Calculated properties

ThH2Br2 [#166] was studied in r2SCAN+rVV10, where its calculated lowest direct bandgap including spin-orbit interaction equals 3.22 eV. Within r²SCAN, Aurivillius-phase Bi2W2O9 [#60] is found to have a calculated lowest direct bandgap including spin-orbit interaction of 2.80 eV. Tl2PaTaO8 [Cmmm] was studied in r²SCAN, where its calculated lowest direct bandgap including spin-orbit interaction equals 1.95 eV. Tl2SnCl5F [#107] was studied in r2SCAN+rVV10, where its calculated lowest direct bandgap including spin-orbit interaction equals 3.33 eV. Ba4WN4I2 [#4] was studied in r2SCAN+rVV10, where its calculated lowest direct bandgap including spin-orbit interaction equals 2.89 eV. Cs2BeHfTe4 [#70] was studied in r2SCAN+rVV10, where its calculated lowest direct bandgap including spin-orbit interaction equals 2.06 eV. K10SrSn12 [#217] was studied in r²SCAN, where its calculated lowest direct bandgap including spin-orbit interaction equals 1.24 eV. PbAl2Cl8 [#15] was studied in r2SCAN+rVV10, where its calculated lowest direct bandgap including spin-orbit interaction equals 3.77 eV. PtSi3P2 [P1] was studied in r²SCAN, where its calculated lowest direct bandgap including spin-orbit interaction equals 1.29 eV. PbIn2O5 [Cmcm] was studied in r²SCAN, where its calculated lowest direct bandgap including spin-orbit interaction equals 0.98 eV. Within r²SCAN, Rb2Tl2CdF6 [C2/m] is found to have a calculated lowest direct bandgap including spin-orbit interaction of 3.98 eV.